Simulation summary

## tetragonal FeOs2Al2 (I4/mmm, No. 139)
r2SCAN meta-GGA results
site magnetic moment (max.): 3.32 Bohr magnetons
volume magnetization μ_0M: 0.00 T
Fermi-level spin polarization magnitude: 0.00 %
energy of the lowest non-ferromagnetic order relative to the ferromagnetic state: -14 meV per magnetic atom

## orthorhombic MnZnGe (Cmcm, No. 63)
r2SCAN meta-GGA results
site magnetic moment (max.): 3.77 Bohr magnetons
volume magnetization μ_0M: 0.00 T
Fermi-level spin polarization magnitude: 0.00 %
energy of the lowest non-ferromagnetic order relative to the ferromagnetic state: -37 meV per magnetic atom

## rhombohedral Ni2FeSbO6 (R3, No. 146)
r2SCAN+U results
site magnetic moment (max.): 3.92 Bohr magnetons
volume magnetization μ_0M: 0.11 T
energy of the lowest non-ferromagnetic order relative to the ferromagnetic state: -61 meV per magnetic atom

## MoMnRh6 (P-6m2)
r2SCAN+rVV10 results
site magnetic moment (max.): 3.75 Bohr magnetons
volume magnetization μ_0M: 0.00 T
Fermi-level spin polarization magnitude: 0.00 %
energy of the lowest non-ferromagnetic order relative to the ferromagnetic state: -155 meV per magnetic atom